Computed values

According to r²SCAN, Pb2Sn2S3Se (space group R3m) has a cell volume V (hexagonal axes) of 635.6 Å³, a number of atoms in the cell of 24 and a volume per atom of 26.48 Å³.
According to HSE, ZrSn2Ga (space group I4/mmm) has a volume of the conventional unit cell (8 atoms) of 172.1 Å³.
At the r²SCAN level, RbCo4O8 (space group P63/mmc) shows a volume of the unit cell of 364.3 Å³ and a number of formula units Z of 2.
At the GFN1-xTB (tight binding) level, InGa4P2As3 (space group Imm2) shows a cell volume of 472.3 Å³ and a number of atoms in the cell of 20.
At the PBE+D3(BJ) level, Nb2SSe2Te (space group P3m1) shows a unit cell volume of 129.9 Å³, a number of formula units Z of 1 and a volume per atom of 21.65 Å³.
At the rev-vdW-DF2 level, CdMgTe2 (space group P-6m2) shows a volume of the unit cell of 286.2 Å³, a number of formula units Z of 2 and a volume per atom of 35.77 Å³.
According to PET-OMat-S+D3(BJ) (machine-learned potential), Sn3SiC4 (space group P-43m) has a unit-cell volume (8 atoms) of 115.1 Å³.
At the HSE level, Li2ZnSiTe4 (space group I-4) shows a unit-cell volume (Z = 2) of 468.7 Å³.
At the r²SCAN level, PrGeBO5 (space group P31) shows a cell volume V of 861.8 Å³, a number of formula units Z of 9 and a volume per atom of 11.97 Å³.
At the r2SCAN+rVV10 level, K2CuAuBr6 (space group P21) shows a conventional cell volume (Z = 2) of 573.4 Å³.
According to SCAN, MnS (space group I-4m2) has a cell volume of 84.03 Å³ and a number of formula units Z of 2.
At the GGA-PBEsol level, hexagonal LaBr3 (space group P63/m) shows a volume of the unit cell of 241.8 Å³ and a number of atoms in the cell of 8.